Calculated properties

crystal	symmetry	functional	result
orthorhombic Sr(ClO4)2·9H2O	Cmcm, orthorhombic	r2SCAN+rVV10	hole mass (along a) 13 m_e; hole mass (along b) 24 m_e; hole mass (along c) 24 m_e
monoclinic Pd5 Si2	C2/c, monoclinic	MACE-MPA-0 (machine-learned potential)	bulk modulus 141 GPa